Simulation summary

Calculations on barium cobalt oxide (BaCoO2) [P3121] (u: 8.1, double counting: following, bands: pbesol, kelvin: 600) with PBEsol+DMFT at 600 K with U = 8.1 eV yield a magnetic ions' share of the states at the poorer edge of the gap by DMFT, taken as 0 if there is no gap or a wide band sets it of 0.00 %.